First-principles data

| formula | space group | functional | result |
|---|---|---|---|
| CuRh3Fe2 | #123 | r2SCAN | mean Bader charge on iron atoms 0.71 e; mean Bader charge on rhodium atoms -0.52 e; mean Bader charge on copper atoms 0.15 e |
| Ga3RuSc4 | #25 | r2SCAN | mean Bader charge on scandium atoms 1.46 e; mean Bader charge on ruthenium atoms -1.96 e; mean Bader charge on gallium atoms -1.29 e |